Simulation summary

When tetragonal WZnMg2N4 (I-42m, no. 121) (at T = 300 K) is calculated with DFT-r2SCAN, the lattice thermal conductivity along the a axis is 42 W/mK, the κph ∥ b is 42 W/mK and the lattice thermal conductivity κl in the c direction is 33 W/mK.